First-principles data

Within PBEsol+U, AgZnNbO4 (space group No. 5) (ordered C2 structure) (remark: doubtful: it includes the strain energy of another functional's geometry) is found to have an energy relative to the ordered I-4 structure of -5.324 meV per atom.